formula; space group; theory; result
AgBaS3Tb; C2/m, monoclinic; r2SCAN+rVV10; "unit cell volume 588.5 Å³; number of formula units Z 4; volume per atom 24.52 Å³"
corundum-type gallia; -; GFN1-xTB (tight binding); conventional cell volume (hexagonal axes, 30 atoms) 312.6 Å³